Q: What does DFT (PBEsol) give for ordered In$_{0.8}$Ga$_{0.2}$P in I$\bar{4}$?
A: The calculated direct gap E$_{g}$,dir is 0.761 eV.
As measured, In0.8Ga0.2P (alloy, F-43m) has a band gap of 1.54 eV (single crystal, 300 K, direct, absorption).

Q: What does PBE0 give for ordered AlAs$_{0.5}$Sb$_{0.5}$ in P3m1?
A: The calculated direct gap E$_{g}$,dir is 1.566 eV.

Q: What does evGW0@r²SCAN give for LaHBrI in P$\bar{3}$m1 (on the lattice of YHBrI)?
A: The calculated direct gap E$_{g}$,dir is 5.648 eV.

Task: estimate the GW (G0W0@r²SCAN) result for C$_{15}$H$_{10}$O$_{2}$ in P$\bar{1}$.
Answer: calculated direct gap E$_{g}$,dir 3.591 eV

Q: What does r²SCAN+D3(BJ) give for CuC2NH2Br in P-1 (-2.4% biaxial strain in the (010) plane)?
A: The calculated direct gap E$_{g}$,dir is 1.274 eV.

Q: What does DD-r²SCANH+SOC give for BaZnOSe in P6$_{3}$mc (on the lattice of BaZnOS)?
A: The calculated direct gap E$_{g}$,dir is 3.995 eV.

Task: estimate the r²SCAN+D3(BJ)-ATM result for Sr$_{3}$Ti$_{2}$ZrO$_{9}$ in P$\bar{3}$m1 (-2.4% biaxial strain in the (0001) plane).
Answer: calculated direct gap E$_{g}$,dir 2.886 eV

Task: estimate the r2SCAN meta-GGA result for ordered Mg$_{0.75}$Cd$_{0.25}$O in P3m1 (on the lattice of Mg3ZnO4).
Answer: calculated direct gap E$_{g}$,dir 1.714 eV

Q: What does HSE06 hybrid DFT give for Sr$_{2}$UCdO$_{6}$ in Fm$\bar{3}$m?
A: The calculated direct gap E$_{g}$,dir is 3.623 eV.

Q: What does r²SCAN+D3(BJ) give for ordered In$_{0.4}$Ga$_{0.2}$Al$_{0.4}$As in I$\bar{4}$m2 (on the lattice of In2GaAl2P5)?
A: The calculated direct gap E$_{g}$,dir is 1.505 eV.

Task: estimate the DD-r²SCANH result for NaRa2O6Br in Fm-3m.
Answer: calculated direct gap E$_{g}$,dir 3.838 eV

Task: estimate the DFT (PBEsol) result for ordered SnS$_{1.5}$Se$_{0.25}$Te$_{0.25}$ in R3m.
Answer: calculated direct gap E$_{g}$,dir 0.178 eV